Calculated properties

| Formula | Space group | Method | Remark | Magnetic moment [μB/formula unit] |
|---|---|---|---|---|
| pyrochlore yttrium dititanate | Fd-3m | PBEsol | - | 0.00 |
| SrNiO3 (strontium nickelate) | I4/mcm | r2SCAN | - | 0.00 |
| IrBS3 | P-31m | r2SCAN | - | 0.00 |
| SnZnCu2Te2Se2 | C2 | r2SCAN+rVV10 | - | 0.00 |
| Y2Ni12As7 | P-6 | r2SCAN | - | 0.00 |
| TiMnLiO4 | C2/c | r2SCAN | - | 0.00 |
| LuTh2GeSi4 | Amm2 | HSE06 | - | 0.00 |
| NiMn3BaP3 | P4/nmm | r2SCAN | - | 0.00 |
| PrGaTe2 | P21/m | r2SCAN+rVV10 | 4f moments left out | 0.00 |
| NH4Cl | R3m | PBE | - | 0.00 |
| Cu2Pt2IrCo | C2/m | PBEsol | another spin order may be lower | 2.54 |
| Ti3RbTe5 | P6/mmm | r2SCAN+rVV10 | - | 0.00 |
| Ni2Pd2Co3Mn | P-4m2 | MS-B86bl | another spin order may be lower | 11.18 |
| NiVSb | P63/mmc | r2SCAN | other calculations of this phase find no net moment | 1.76 |
| CdHg5S6 | Cm | HSE06 | - | 0.00 |
| ScTi2Os3 | P4/mmm | r2SCAN | - | 0.00 |
| Hf2SiAs3 | P-4m2 | r2SCAN | - | 0.00 |
| Al7Zn2Ni9 | P-31m | r2SCAN | - | 0.00 |
| hexagonal BaZrSe3 | P63/mmc | r2SCAN+rVV10 | - | 0.00 |
| MgSc2MnO6 | R-3 | PBEsol | - | 3.0 |
| PuPtK2O6 | Fm-3m | r2SCAN | - | 2.0 |
| Pt5Se4 | P21/c | r2SCAN | - | 0.00 |
| AlPO4 (aluminum orthophosphate) | I41/a | r2SCAN | - | 0.00 |
| FeCs3S4 | I4/mmm | PBEsol | not the ground state | 4.22 |